Computed values

Formula & Symmetry & Theory & Electron mass (at 3° from a) [m_e] & Electron mass (at 8° from c) [m_e] \\
\hline
C$_{24}$H$_{24}$O$_2$S$_6$ & P$\bar{1}$, no. 2 & r²SCAN+rVV10 & 0.92 & 8.9 \\